SnMgF6 (space group #225) by LDA (VWN) (remark: doubtful) → hole mass (harmonic mean over directions) 2.729 m_e
Ag2CsIBr2 (space group #11) by r2SCAN+rVV10 → mean Bader basin volume (Cs) 38.9 Å³, mean Bader basin volume (Ag) 21.1 Å³, mean Bader basin volume (I) 43.9 Å³, mean Bader basin volume (Br) 37.6 Å³
1T-SnSe2 by PET-OMat-S+D3(BJ) (machine-learned potential) (remark: without LO-TO splitting) → top optical phonon 246 cm⁻¹
hexagonal La2O3 (space group #164), vacancy–Y defect pair (V_{La}–Y_{La}) by r²SCAN (remark: the host may rearrange around Y_La–v_La(-1); the host may rearrange around v_La(-1)) → binding energy (positive if they attract) (Y_La(0) + v_La(-1) → Y_La–v_La(-1)) 0.39 eV
wurtz-stannite CdCu2SiSe4, p-type carriers by HSE06 + SOC → Seebeck coefficient at 300 K (doping 1e+18 per cm³) 458 μV/K, Seebeck coefficient at 300 K (doping 1e+19 per cm³) 268 μV/K, Seebeck coefficient at 300 K (doping 1e+20 per cm³) 123 μV/K, Seebeck coefficient at 300 K (doping 1e+21 per cm³) 56 μV/K
GaCu2YGe (space group #129) by r²SCAN → bulk modulus 110 GPa
SnGa2SrO6 (space group #148), calculated at 300 K by r²SCAN → frequency below which heat is carried (50%) 61 cm-1, frequency below which heat is carried (90%) 175 cm-1
Mo3Ti2N6 (0001) surface (space group #193) by r²SCAN → surface energy 2.00 J/m²
In2IrZr6 (space group #189) by r²SCAN → colour CIELAB (L*) 76, colour CIELAB (a*) 2, colour CIELAB (b*) 0.00, colour CIELAB (C*) 2
CaHPO4·2H2O (space group Cc), electrons by r2SCAN + SOC → highest power factor over relaxation time (300 K) 3.0 ×10¹⁰ W/(m K² s), highest power factor over relaxation time (600 K) 8.3 ×10¹⁰ W/(m K² s), highest power factor over relaxation time (900 K) 15 ×10¹⁰ W/(m K² s)
CsEuBr3 (space group Pnma) by r2SCAN+rVV10 and HSE06 → electronic permittivity 2.92, ionic permittivity 4.07, refractive index 1.71, birefringence 0.011, reflectance below the gap 0.069, electronic polarisability 18.2 Å³ per formula unit
ordered Zr3In0.5Ga0.5 (space group #123) by r²SCAN → width of hyperbolic range 0.00 eV, mean interband ε2 from 800 to 2500 nm 50
ordered Cs0.25Rb0.75Au (space group #166) by PET-OMat-S (machine-learned potential) → lowest optical phonon at the zone centre (negative if imaginary) 24.92 cm⁻¹
IrAgF5 (space group #15) by r²SCAN → mean on site force constant (Ag) 53 N/m, mean on site force constant (Ir) 765 N/m, mean on site force constant (F) 153 N/m
Y2SrSe4 (space group #63) by r2SCAN+rVV10 → distance to the next valence band 0.03 eV
beta-MnSe by r2SCAN and HSE06 (remark: signs depend on the cell's orientation) → piezoelectric strain coefficient (d14) 4.0 pC/N
PbBi2S4 (space group Cmcm) by TPSS → theoretical band gap 0.99 eV
Tl2PbMo2O8 (space group R-3m) by HSE06 → theoretical band gap 4.29 eV
WNa5SbSe8 (space group #5), element: Na, temperature: 600, vacancies: 2 by PET-MAD corrected by r2SCAN+rVV10, by classical dynamics → log10 of Na's tracer diffusion coefficient (or its upper limit) at 600 K with 2% of its sites empty, in dynamics under a potential corrected by DFT -4.82 cm²/s, log ionic conductivity of Na (or its upper limit) at 600 K with 2% of its sites empty 0.00 log₁₀ of S/cm, activation energy of Na's diffusion with 2% of its sites empty, in dynamics under a potential corrected by DFT 0.12 eV
HfZrNi2Au2Al2 (space group P-3m1), 2 + 2 superlattice by r2SCAN+rVV10 → density of states within about 0.4 eV of the Fermi level 0.435 states/eV per atom
ScAlB2O6 (space group #148) by HSE06 → theoretical band gap 6.44 eV
CrMnBaO6 (space group #14) by r2SCAN+U (remark: the magnetic order is undecided) → largest atomic moment 2.60 μB, magnetisation 0.26 T, lead of parallel spins over the best other order 0.0 meV per magnetic atom
SnAg2SeTe2 (space group #36) by PBEsol → lowest optical phonon at the zone centre (negative if imaginary) 20.97 cm⁻¹
NbGeC2 (space group #156) by r²SCAN → density 5.984 g/cm³, mean distance to the nearest neighbour 2.025 Å, lattice constant a 3.303 Å, lattice constant c 22.27 Å, mean distance from the Ge site to its 4 nearest neighbours 2.010 Å
GaMn4Hf5 (110) surface (space group #123), 4.5 Å thick layer by PBEsol → work function 4.15 eV
AuTi4C2P (space group #187) by r²SCAN → resistivity times mean free path along worst axis 40.0 ×10⁻¹⁶ Ω m²
ScI3 (space group R-3), at 300 K by r2SCAN+rVV10 → cubic forces at classical thermal displacements percent of harmonic 20, four phonon percent of heat carrying phonons scattering 12, tunnelling percent of conductivity 6
CoAgS2 (space group #166), conduction-band electrons by r2SCAN + SOC (remark: The undoped crystal's own electrons and holes change the coefficient by 10 μV/K or more up to 10¹⁸ per cm³ at 600 K and up to 10¹⁹ at 900 K, and the second set's often at heavier doping and lower temperature too. Those values hang on the gap, and on giving electrons and holes the same relaxation time. r2SCAN usually makes a gap too narrow. HSE06 gives these bands a gap of 1.23 eV) → highest power factor over relaxation time (300 K) 18 ×10¹⁰ W/(m K² s), highest power factor over relaxation time (600 K) 64 ×10¹⁰ W/(m K² s), highest power factor over relaxation time (900 K) 120 ×10¹⁰ W/(m K² s)
La2PdZn4Ge3 (space group P-4m2) by r²SCAN → states at the Fermi level per eV per atom of its element (La 5d) 0.81, states at the Fermi level per eV per atom of its element (La 4f) 0.087, states at the Fermi level per eV per atom of its element (Pd 4d) 0.20, states at the Fermi level per eV per atom of its element (Zn 3d) 0.012, states at the Fermi level per eV per atom of its element (Ge 4s) 0.025, states at the Fermi level per eV per atom of its element (Ge 4p) 0.24
TaO (space group #221) by r²SCAN → bulk modulus 284 GPa
HfBa2Se4 (space group #139), biaxially strained by +0.5% in the (001) plane by r²SCAN → volume 31.5 Å³ per atom
Al2Co7Fe11 (space group #115) by r²SCAN → shear modulus 108 GPa, Young's modulus 274 GPa